First-principles data

compound & symmetry & case & experiment & theory & result \\
\hline
SiO2 & I41/amd & - & SiO2 (amorphous): electron mass 0.5 m_e (film, tunnelling effective mass, thermally grown thin oxide, Fowler-Nordheim tunnelling) & r2SCAN+SOC & mean electron effective mass 0.42 m_e \\
mixed-valence perovskite CsAuCl3 & - & - & - & r2SCAN+rVV10 & mean phonon frequency (Cs) 47 cm-1; mean phonon frequency (Au) 96 cm-1; mean phonon frequency (Cl) 162 cm-1 \\
Hf3Rh2NiGa3 & P31m & neutral Ga antisite on the Hf site, 27-atom cell & - & GGA-PBEsol & density of states within about 0.4 eV of the Fermi level 0.500 states/eV per atom \\
HfGeS & P4/nmm & (1 0 0)-oriented surface, outermost layer half a plane of HfGeS, subsurface HfGeS & - & r²SCAN & surface energy 1.24 J/m2 \\